Calculated properties

r2SCAN meta-GGA predicts that Ag2RbCl3 in Immm, no. 71 has a unit-cell volume of 320.8 Å³ and a number of formula units Z of 2.

DFT (PBEsol) predicts that MoZnH6 in R-3m, no. 166 has a volume of the unit cell (hexagonal axes, 24 atoms) of 146.6 Å³.

DFT (PBEsol) gives NaAsS2 in R-3m a unit cell volume (hexagonal axes) of 236.7 Å³ and a number of atoms in the cell of 12.

r2SCAN meta-GGA gives InCu5Sc12 in Immm, no. 71 a volume of the conventional unit cell (Z = 2) of 740.5 Å³.

r2SCAN meta-GGA predicts that SrCaGe in F-43m has a unit cell volume (Z = 4) of 409.1 Å³.

HSE06+D3(BJ) predicts that HfSe3 in P21/m, no. 11 has a volume of the conventional unit cell of 178.0 Å³ and a number of atoms in the cell of 8.

r2SCAN+rVV10 predicts that ReCsCl4 in C2/c, no. 15 has a cell volume of 679.2 Å³ and a number of formula units Z of 4.

DFT (PBEsol) predicts that Ta4SiC2 in Cmcm, no. 63 has a unit cell volume of 371.0 Å³ and a number of formula units Z of 4.

DFT (PBE) gives CuBaAs in P63/mmc, no. 194 a cell volume of 153.1 Å³, a number of atoms in the cell of 6 and a volume per atom of 25.52 Å³.

HSE06 hybrid DFT predicts that NbV2Al3 in C2/m has a volume of the unit cell (12 atoms) of 178.4 Å³.

SevenNet-l3i5 (machine-learned potential) predicts that AlGaIn2N4 in R3m, no. 160 has a unit cell volume (hexagonal axes) of 326.4 Å³ and a number of formula units Z of 3.

r2SCAN meta-GGA gives delafossite AlCuO2 in R-3m, no. 166 a unit cell volume (hexagonal axes, 12 atoms) of 118.7 Å³.

PET-MAD-S 1.6 (machine-learned potential) predicts that Zr3N2 in R-3m, no. 166 has a cell volume V (hexagonal axes) of 225.1 Å³, a number of atoms in the cell of 15 and a volume per atom of 15.01 Å³.

r2SCAN meta-GGA predicts that Sn2Ta7NaC6 in P-6m2, no. 187 has a conventional cell volume of 441.6 Å³ and a number of formula units Z of 2.

SevenNet-l3i5 (machine-learned potential) predicts that KLaHf2O6 in Fm-3m has a cell volume V (40 atoms) of 563.7 Å³.

r2SCAN meta-GGA gives ThCr2Si2-type LaCo2Si2 in I4/mmm a unit-cell volume of 162.1 Å³, a number of formula units Z of 2 and a volume per atom of 16.21 Å³.

rVV10 gives AlN in P-6m2, no. 187 a cell volume of 51.44 Å³ and a number of atoms in the cell of 4.

r2SCAN meta-GGA predicts that AlZn4Hf5 in P4/mmm, no. 123 has a cell volume V (10 atoms) of 178.3 Å³.

r2SCAN meta-GGA predicts that Zn2Ni3Sr in P6/mmm, no. 191 has a cell volume V of 92.04 Å³ and a number of formula units Z of 1.

r2SCAN+rVV10 predicts that KLiYCl5 in C2/c has a cell volume V of 893.8 Å³, a number of atoms in the cell of 32 and a volume per atom of 27.93 Å³.

r2SCAN meta-GGA gives Cs2ZrAs2O8 in P-3, no. 147 a unit-cell volume (Z = 1) of 258.7 Å³.

PET-OMAD-S (machine-learned potential) gives GaSrP in P3m1, no. 156 a cell volume V of 70.63 Å³ and a number of atoms in the cell of 3.

DFT (PBEsol) predicts that Co2Nb3TiSi4 in C2, no. 5 has a unit cell volume of 275.5 Å³ and a number of atoms in the cell of 20.

SevenNet-l3i5+D3(BJ) (machine-learned potential) predicts that HfBa2O4 in I4/mmm, no. 139 has a unit cell volume of 235.2 Å³ and a number of atoms in the cell of 14.